First-principles data

Ti4Mn4Al intermetallic [P3m1] by r2SCAN -> shear modulus 64 GPa, E-modulus 151 GPa
Sr3P4O13 [P-1] by r2SCAN -> shear modulus 31.9 GPa, E-modulus 81.6 GPa, Poisson ratio (ν) 0.28, density 3.66 g/cm3, bulk modulus −V(∂P/∂V) 60.1 GPa, universal anisotropic index 1.0
strontium tantalum oxide Sr3Ta4O12 [Im-3m] by r2SCAN -> shear modulus 109 GPa, E-modulus 275 GPa
KPr(SeO4)2 [P21/c] by r2SCAN -> shear modulus 25.1 GPa, E-modulus 62.6 GPa, Poisson ratio (ν) 0.25, density 4.30 g/cm3, bulk modulus −V(∂P/∂V) 39.4 GPa, universal anisotropic index 0.62
Sc4As3P [Cmmm] by r2SCAN -> shear modulus 63.0 GPa, E-modulus 155 GPa, Poisson ratio (ν) 0.23, density 4.50 g/cm3, bulk modulus −V(∂P/∂V) 94.4 GPa, universal anisotropic index 0.35
Dy5Ru19P12 [P-62m] by r2SCAN -> shear modulus 95.1 GPa, E-modulus 250 GPa, Poisson ratio (ν) 0.31, density 9.72 g/cm3, bulk modulus −V(∂P/∂V) 224 GPa, universal anisotropic index 0.28
TaGa2 intermetallic [Cmmm] by r2SCAN -> shear modulus 68 GPa, E-modulus 176 GPa
Th2Ga intermetallic [I4/mcm] by r2SCAN -> shear modulus 32.7 GPa, E-modulus 85.3 GPa, Poisson ratio (ν) 0.30, density 10.6 g/cm3, bulk modulus −V(∂P/∂V) 72.4 GPa, universal anisotropic index 0.36
calcium manganese oxide Ca5Mn8O13 [R3m] by r²SCAN+U -> shear modulus 67.9 GPa, E-modulus 176 GPa, Poisson ratio (ν) 0.29, density 4.53 g/cm3, bulk modulus −V(∂P/∂V) 142 GPa, universal anisotropic index 0.20
MgZrIn2 [P4/mmm] by r2SCAN -> shear modulus 53.5 GPa, E-modulus 131 GPa, Poisson ratio (ν) 0.23, density 6.68 g/cm3, bulk modulus −V(∂P/∂V) 80.2 GPa, universal anisotropic index 0.04
magnesium palladium antimonide MgPd6Sb [Fm-3m] by r2SCAN -> shear modulus 46 GPa, E-modulus 126 GPa
CaCu2Al9 intermetallic [I41/amd] by r2SCAN -> shear modulus 30.5 GPa, E-modulus 81.8 GPa, Poisson ratio (ν) 0.34, density 3.40 g/cm3, bulk modulus −V(∂P/∂V) 84.3 GPa, universal anisotropic index 0.18
titanium aluminum telluride Ti4Al2Te [P4/nmm] by r2SCAN -> shear modulus 53 GPa, E-modulus 137 GPa
Ti3Ni4In intermetallic [P4/mmm] by r2SCAN -> shear modulus 48.4 GPa, E-modulus 132 GPa, Poisson ratio (ν) 0.36, density 7.43 g/cm3, bulk modulus −V(∂P/∂V) 162 GPa, universal anisotropic index 0.37
TaCuGe2 [P4/nmm] by r2SCAN -> shear modulus 82.1 GPa, E-modulus 210 GPa, Poisson ratio (ν) 0.28, density 10.7 g/cm3, bulk modulus −V(∂P/∂V) 160 GPa, universal anisotropic index 0.27
Mg2CrGa3 intermetallic [Cmcm] by r2SCAN -> shear modulus 42.1 GPa, E-modulus 105 GPa, Poisson ratio (ν) 0.25, density 4.98 g/cm3, bulk modulus −V(∂P/∂V) 69.2 GPa, universal anisotropic index 0.90